{"formula": "BaSnS3 (barium tin sulfide)", "sg": "Pnma", "case": "antisite tin on the barium sublattice, at the defect's most favorable μ limit", "xc": "r2SCAN+rVV10 with HSE06 band edges", "remark": "further charges may be stable", "defect formation energy ΔH_D,q (q = 0, E_F = E_V) [eV]": 0.06}
{"formula": "MgIn2SnAs4 (magnesium indium tin arsenide)", "sg": "I-42m", "case": "arsenic-site vacancy, at the defect's most favorable μ limit", "xc": "r2SCAN+rVV10 with HSE06 band edges", "remark": "further charges may be stable", "defect formation energy ΔH_D,q (q = +3, E_F = E_V) [eV]": 1.93, "defect formation energy ΔH_D,q (q = +2, E_F = E_V) [eV]": 1.74, "defect formation energy ΔH_D,q (q = +1, E_F = E_V) [eV]": 1.50, "defect formation energy ΔH_D,q (q = 0, E_F = E_V) [eV]": 2.28, "defect formation energy ΔH_D,q (q = -1, E_F = E_V) [eV]": 2.96, "defect formation energy ΔH_D,q (q = -2, E_F = E_V) [eV]": 4.47}
{"formula": "Ga0.9Ta0.1O1.6 on Ge", "xc": "r2SCAN with hybrid band edges", "remark": "a learned potential made the glass; this method failed its lab check", "conduction-band offset ΔE_c (Ga0.9Ta0.1O1.6 relative to Ge) [eV]": 0.684, "valence-band offset ΔE_v (barrier for holes) [eV]": 3.696}
{"formula": "Mn5PdS8 (manganese palladium sulfide)", "sg": "F-43m", "xc": "r2SCAN", "bulk modulus B_0 [GPa]": 77}
{"formula": "CaB8O15H4", "sg": "P21", "xc": "r2SCAN", "formation enthalpy [eV per atom]": -2.4}
{"formula": "TlOsBr6 (thallium osmium bromide)", "sg": "C2/c", "xc": "r2SCAN+rVV10", "calculated smallest direct gap [eV]": 0.55, "calculated SOC-corrected band gap [eV]": 0.41}
{"formula": "non-crystalline B25Nb22Zr53", "xc": "r2SCAN", "remark": "a learned potential made the glass", "ρ_KG(300 K) [micro-ohm cm]": 170}
{"formula": "CaCoMnGe2 (calcium cobalt manganese germanide)", "sg": "I-4m2", "case": "+1% isotropic strain within the (001) plane", "xc": "r2SCAN", "min. optical phonon freq. at Γ (imag. as negative) [cm⁻¹]": -308.8}
{"formula": "Li2IrF6 (lithium hexafluoroiridate(IV))", "sg": "P42/mnm", "xc": "r2SCAN", "magnetic moment [μB per atom]": 0.1}
{"formula": "SnMg2GeP4", "sg": "I-4", "case": "for T = 300 K", "xc": "r2SCAN", "cubic-to-harmonic force ratio in percent at classical thermal displacements": 17, "four-phonon percentage of the total scattering rate of heat-carrying phonons": 6, "percentage contribution of tunneling to thermal conductivity": 1}
{"formula": "Tl2Ni3Se4 (thallium nickel selenide)", "sg": "Fmmm", "xc": "r2SCAN", "average phonon wavenumber [cm⁻¹]": 135, "Debye characteristic temperature from the first moment of the phonon spectrum [K]": 259, "widest phononic band gap [cm⁻¹]": 20, "phonon zero-point energy E_ZP [meV atom⁻¹]": 25.1, "c_V(298 K) [J g⁻¹ K⁻¹]": 0.237}
{"formula": "KPb2ScCl8 (potassium lead scandium chloride)", "sg": "P2/m", "xc": "r2SCAN shifted to the HSE06 gap+SOC", "refractive index extrapolated to infinite wavelength": 1.89, "optical dielectric constant": 3.58, "index of refraction n for 589 nm light": 1.95, "long-wavelength refractive-index anisotropy": 0.043, "589 nm birefringence": 0.044, "Abbe number (ν_d)": 20}
{"formula": "C12H12Br2N4O3", "sg": "P21", "xc": "r2SCAN+rVV10 shifted to the HSE06 gap", "b-axis refractive index at 589 nm": 1.68, "a-axis refractive index at 589 nm": 1.81, "refractive index at 589 nm normal to the ab plane": 1.85}
{"formula": "SrMg3Zn2 intermetallic", "sg": "P6/mmm", "xc": "r2SCAN", "formation enthalpy [eV per atom]": -0.2}
{"formula": "RhZn6", "sg": "Fm-3m", "xc": "r2SCAN", "real part of the relative permittivity at 633 nm": -3.1, "imaginary dielectric function ε_2(633 nm)": 21}
{"formula": "Mn2GaC MAX phase", "sg": "P63/mmc", "xc": "r2SCAN+DMFT at 600 K with a fixed double counting", "relative DMFT spectral weight of the magnetic ions at the poorer gap edge (taken as 0 for no gap or a gap set by a wide band) [%]": 0.00}
{"formula": "K2PdCl4", "sg": "P4/mmm", "case": "(100) surface, ending in half a plane of K over 2 Cl, from the bulk band edges", "xc": "r2SCAN+rVV10", "surface electron affinity (EA) [eV]": 3.1}
{"formula": "GdScB2O6", "sg": "R-3", "xc": "r2SCAN", "formation energy relative to the convex hull [meV atom⁻¹]": 14, "E_coh [eV per atom]": 7.03, "density [g/cm³]": 4.76}
{"formula": "Mo2Se3S", "sg": "P-6m2", "case": "for T = 300 K", "xc": "r2SCAN+rVV10", "median v_g (heat carriers, lowest-κ direction) [km/s]": 1.5, "median heat-carrier lifetime in the least thermally conductive direction [ps]": 180}
{"formula": "BaCaTi2O6 (barium calcium titanium oxide)", "sg": "Amm2", "case": "(011) face", "xc": "r2SCAN", "surface energy [J/m²]": 1.1}
{"formula": "La5Pt2O12", "sg": "C2/m", "xc": "HSE06", "calculated smallest direct gap [eV]": 0.66}
{"formula": "ScUS3 (scandium uranium sulfide)", "sg": "Cmcm", "case": "for T = 600 K", "xc": "r2SCAN", "phononic part of the thermal conductivity [W m-1 K-1]": 2.1, "κ_lat without phonon-isotope scattering [W m-1 K-1]": 2.1, "lattice thermal conductivity of a polycrystal with 100 nm grains [W m-1 K-1]": 1.6, "lattice heat diffusivity [mm²/s]": 1.1, "isochoric volumetric heat capacity [MJ/(m³ K)]": 1.91, "heat-capacity-weighted anharmonic linewidth-to-frequency ratio in percent": 3.1}
{"formula": "C9H6IN", "sg": "P21/c", "xc": "r2SCAN+rVV10 shifted to the HSE06 gap", "refractive index extrapolated to infinite wavelength": 1.97, "optical dielectric constant": 3.88, "index of refraction n for 589 nm light": 2.06, "long-wavelength refractive-index anisotropy": 0.345, "589 nm birefringence": 0.407, "Abbe number (ν_d)": 13}
{"formula": "KErO2 (potassium erbium oxide)", "sg": "R-3m", "case": "antisite potassium on the erbium sublattice", "xc": "r2SCAN with HSE06 band edges", "remark": "further charges may be stable", "zero-phonon transition energy for electron capture by the q = -1 defect [eV]": 3.86, "reorganization energy for electron capture by the q = -1 defect [eV]": 1.08, "average phonon energy for electron capture in charge state -1 [meV]": 40, "lower limit on the Huang–Rhys factor for electron capture by a center of charge -1": 27.3, "classical activation energy for non-radiative electron capture by a centre of charge -1 [eV]": 1.78, "free-to-bound emission peak (radiative electron capture, initial q = -1) [eV]": 2.78}
{"formula": "SrMgAu4Zn2 intermetallic", "sg": "R-3m", "xc": "r2SCAN", "average Bader volume of Sr [Å³]": 19.2, "average Bader volume of Mg [Å³]": 5.4, "average Bader volume of Au [Å³]": 26.5, "average Bader volume of Zn [Å³]": 14.3}
{"formula": "BaSnF6 (barium hexafluorostannate)", "sg": "Fm-3m", "case": "+0.8% isotropic strain within the (001) plane", "xc": "r2SCAN", "calculated minimum vertical band gap [eV]": 6.731}
{"formula": "BaZnGe (barium zinc germanide)", "sg": "P63/mmc", "xc": "HISS", "min. optical phonon freq. at Γ (imag. as negative) [cm⁻¹]": 66.92}
{"formula": "MgCoGa intermetallic", "sg": "Pmmm", "xc": "r2SCAN", "magnetic moment [μB per atom]": 0.0}
{"formula": "NiKP3O9", "sg": "R3", "xc": "r2SCAN+U", "average net Bader charge per K atom [e]": 0.91, "average net Bader charge per Ni atom [e]": 1.46, "average net Bader charge per P atom [e]": 3.86, "average net Bader charge per O atom [e]": -1.55}
{"formula": "In4Sn4Bi3 intermetallic", "sg": "P-1", "xc": "r2SCAN+rVV10", "formation enthalpy [eV per atom]": 0.0}
{"formula": "SmPt2Si2 (samarium platinum silicide)", "sg": "P4/nmm", "xc": "r2SCAN", "density of states at the Fermi level [per eV per atom]": 0.45}
{"formula": "BaPr2ZnO5 (barium praseodymium zinc oxide)", "sg": "I4/mcm", "xc": "HSE06", "remark": "4f levels left out", "calculated smallest direct gap [eV]": 4.72}